DFT results

| Formula | Case | Theory | Surface energy per unit area [J/m2] |
|---|---|---|---|
| tetragonal PbTeO₃ (110) surface | terminated by half a layer of Pb₂Te₂, with O beneath | r²SCAN | 0.37 |